Simulation summary

Q: What does optPBE-vdW give for Y2CoNi3Si2Ge2 (I212121, No. 24) (remark: another spin order may be lower)?
A: The net magnetic moment is 0.80 μB/formula unit.

Task: estimate the r2SCAN+D4 result for kagome Fe3Sn2.
Answer: net moment per formula unit 7.24 μB

Q: What does r2SCAN+rVV10 give for YICl (P21/m)?
A: The net magnetic moment per formula unit is 0.00 μB.

Q: What does r2SCAN give for Nb2FeB2 (P4/mbm, No. 127)?
A: The total spin moment is 0.00 μB/formula unit.

Q: What does rSCAN give for Fe6Co5Pt (Pmmm, No. 47) (remark: another spin order may be lower)?
A: The total magnetic moment is 27.54 μB per formula unit.

Task: estimate the PBEsol result for CrFe4Cu (F-43m) (remark: doubtful; another spin order may be lower).
Answer: total magnetic moment 4.74 μB per formula unit

Q: What does r2SCAN give for Ca2Au4Zn3 (Cmcm, No. 63)?
A: The net magnetic moment is 0.00 μB/formula unit.

Q: What does r2SCAN give for MgZnAl4O8 (Pmma, No. 51)?
A: The total spin moment per formula unit is 0.00 μB.

Q: What does r2SCAN give for KNaTi2O4 (R-3m, No. 166) (remark: the magnetic order is undecided)?
A: The magnetic moment is 0.00 μB/formula unit.

Task: estimate the WC result for CoFe (Cmme, No. 67) (remark: another spin order may be lower).
Answer: magnetic moment per formula unit 4.15 μB

Q: What does r2SCAN give for ScTiCoIr (F-43m, No. 216)?
A: The magnetic moment is 1.01 μB per formula unit.

Q: What does r2SCAN+rVV10 give for Li(CF4)2(PF6) (R3, No. 146)?
A: The magnetic moment is 0.00 μB per formula unit.

Q: What does PW91 give for MoReTe4 (P-6m2, No. 187) (remark: another spin order may be lower)?
A: The magnetic moment is 0.68 μB/formula unit.

Q: What does PBE give for cubic lead hafnate?
A: The total magnetic moment is 0.00 μB per formula unit.

Task: estimate the r2SCAN result for ScW3OsB5 (Cmcm, No. 63).
Answer: net magnetic moment per formula unit 0.35 μB

Task: estimate the r2SCAN result for Ag2MgSiSe3S (Cm, No. 8).
Answer: net magnetic moment 0.00 μB per formula unit